Calculated properties

When lanthanum nickel borocarbide (LaNi2B2C) (space group I4/mmm) is calculated with PBEsol+DMFT, the coefficient of the T-linear term in the electronic heat capacity is 5.418 mJ/(mol K²).

When ScCrPd4Ga2 (space group P4/mmm) is calculated with r²SCAN, the energy above hull (E_hull) is 47 meV atom⁻¹, the cohesive energy Ec is 4.35 eV atom⁻¹, the electronic density of states at the Fermi level N(EF) is 0.28 per eV per atom, the unrenormalized Sommerfeld coefficient γ0 is 5.28 mJ/(mol K²) and the ρ_calc is 9.08 g/cm³.